DFT results

- Rh2O3(II)-type alumina, O-site S, site 8d at 0.15 0.39 0.4, in the growth that favours it most: r²SCAN with HSE06 band edges (remark: further charges may be stable) formation energy for EF in the middle of the band gap 3.41 eV
- 2H-SnS2 [P-3m1], Al on Sn's site, in the growth that favours it most: r²SCAN+rVV10 with HSE06 band edges formation energy for EF in the middle of the band gap 0.77 eV
- ordered Mg0.5Cd0.5Te [R3m], H interstitial, in the growth that favours it most: r²SCAN+rVV10 with HSE06 band edges formation energy for EF in the middle of the band gap 2.03 eV
- La2O2Te [I4/mmm], F on O's site, in the growth that favours it most: r²SCAN with HSE06 band edges (remark: further charges may be stable) formation energy for EF in the middle of the band gap -0.71 eV